compound & space group & system & method & remark & result & experiment \\
\hline
monoclinic HfO2 & P21/c & - & r2SCAN, of the electrons alone, at long wavelengths & - & Δn 0.083; index of refraction 2.131 & HfO2 (monoclinic, P21/c): refractive index = 1.88 (film, at 630 nm, sputtered 120 min, 410 nm thick, spectrophotometry) \\
BeCu2Br4 & I-42m & - & PET-OMAD-S (machine-learned potential) & - & average volume per atom 23.0 A^3/atom & - \\
3C-SiC/a-Al$_{0.7}$Y$_{0.3}$O$_{1.5}$ interface & - & - & dielectric-dependent PBE0 & a learned potential made the glass; this method failed its lab check & calculated band gap of the dielectric 6.579 eV & - \\
Cs$_{4}$I$_{5}$In & P4 & reaction: release_I & the RPA on a reaction (on r2SCAN's orbitals) & - & RPA energy of the decomposition reaction yielding solid I 0.94 eV per I atom & - \\
Ag$_{2}$AuSc$_{3}$ & P4/mmm & - & r2SCAN & - & R(450 nm) 36 %; R(550 nm) 29 %; R(633 nm) 46 %; R(650 nm) 49 % & - \\
MgTe & Fm-3m & - & Boltzmann equation in the hybrid HSE06 & - & mean ratio of phonon linewidth to phonon frequency at room temperature from the Boltzmann equation with HSE06 force constants 9.00 % & - \\
pyrochlore-type La$_{2}$Zr$_{2}$O$_{7}$ (110)/inverse perovskite K$_{3}$AuO (110) interface & - & - & r2SCAN+rVV10 with HSE06 band edges & - & valence band step from the substrate to the film -2.97 eV; conduction band step from the substrate to the film 1.17 eV & - \\
Hf$_{18}$Li$_{5}$MgN$_{24}$ & Cmmm & (130) slab & r2SCAN & - & surface energy per unit area 1.47 J/m² & - \\